First-principles data

CuPd₄Co (P4/mmm) was studied in r²SCAN, where its convex hull distance ΔE_hull equals 5 meV atom⁻¹, its E_coh per atom equals 4.22 eV/atom, its electronic DOS g(EF) equals 0.76 per eV per atom, its bare electronic specific heat coefficient γ equals 10.74 mJ/(mol K²) and its crystal density equals 10.99 g/cm^3. Within r²SCAN, AgCo₂Y₆ (Immm) is found to have a convex hull distance ΔE_hull of 23 meV atom⁻¹, an E_coh per atom of 4.22 eV/atom, an electronic DOS g(EF) of 1.00 per eV per atom, a bare electronic specific heat coefficient γ of 21.15 mJ/(mol K²) and a crystal density of 5.60 g/cm^3. Within PET-OMAD-S (machine-learned potential), LuTlTe2 (R-3m) is found to have a lowest optical phonon frequency at Γ (imaginary shown as negative) of 44.36 cm-1, a mean linear thermal expansivity at room temperature of 14.10 10⁻⁶/K, a linear thermal expansion coefficient perpendicular to the c axis at room temperature of 16.22 10⁻⁶/K, a c-axis coefficient of thermal expansion (CTE) at room temperature of 9.868 10⁻⁶/K, a thermodynamic Grüneisen parameter γth at room temperature of 1.102 and a heat capacity at room temperature under constant pressure of 99.96 J/(mol K). Within r²SCAN, Pt₄RhB₃ (Cc) is found to have a convex hull distance ΔE_hull of 66 meV atom⁻¹, an E_coh per atom of 6.10 eV/atom, an electronic DOS g(EF) of 0.30 per eV per atom, a bare electronic specific heat coefficient γ of 5.60 mJ/(mol K²), a crystal density of 15.26 g/cm^3 and an energy of formation including the spin-orbit interaction of -0.227 eV/atom. Cd₂MgSe₂S (Cmc2₁) was studied in r2SCAN+rVV10, where its constant-volume heat capacity (Cv, 50 K) equals 53.4 J/(mol K), its constant-volume heat capacity (Cv, 100 K) equals 95.4 J/(mol K), its constant-volume heat capacity (Cv, 200 K) equals 129.6 J/(mol K), its constant-volume heat capacity (Cv, 298 K) equals 139.8 J/(mol K), its constant-volume heat capacity (Cv, 600 K) equals 147.0 J/(mol K) and its constant-volume heat capacity (Cv, 1000 K) equals 148.8 J/(mol K). TaNb3Au8 (Immm) was studied in PBEsol+DMFT, where its electronic specific heat coefficient equals 9.92 mJ/(mol K²). nickel diantimonide (NiSb2) (Pnnm) was studied in GGA-PBEsol, where its lowest optical phonon frequency at Γ (imaginary shown as negative) equals 86.45 cm-1, its mean linear thermal expansivity at room temperature equals 9.806 10⁻⁶/K, its thermodynamic Grüneisen parameter γth at room temperature equals 1.529, its heat capacity at room temperature under constant pressure equals 73.14 J/(mol K) and its entropy at 298.15 K equals 109.11 J/(mol K). Within r2SCAN+rVV10, BiAuCa (R3m) is found to have a convex hull distance ΔE_hull of 82 meV atom⁻¹, an E_coh per atom of 3.57 eV/atom, an electronic DOS g(EF) of 0.21 per eV per atom, a bare electronic specific heat coefficient γ of 1.50 mJ/(mol K²), a crystal density of 9.13 g/cm^3 and an energy of formation including the spin-orbit interaction of -0.696 eV/atom.